## Sc3InO (Cmcm)
r²SCAN results
volume-specific absorption cross-section σ_abs/V of a small sphere in H₂O (400–700 nm): 20 μm²/μm³
volume-specific absorption cross-section σ_abs/V of a small sphere in H₂O (700–1350 nm): 7.8 μm²/μm³

## tetragonal Sr2ScPd4Sb3 (No. 115)
r²SCAN results
ħω_p (intraband, unscreened): 3.15 eV
smallest principal Drude plasma energy ħω_p: 2.60 eV
lowest plasmon energy: 13.00 eV
percentage of solar radiation absorbed by an opaque slab: 51 %
visible light transmittance of a 10 nm film: 42 %
energy width ΔE of the hyperbolic window: 0.00 eV